Computed values

SnMgGe4O6, isolated sheet; HSE06 (remark: doubtful: it includes the strain energy of another functional's geometry); ΔE_mix vs. isostructural 2D MgSn5O6 and 2D MgGe5O6 -0.912 meV/atom